Simulation summary

Q: What does r2SCAN+D4 give for C7F9N (Fdd2)?
A: The volume of the unit cell is 1688 Å³, the number of atoms in the cell is 136 and the volume per atom is 12.41 Å³.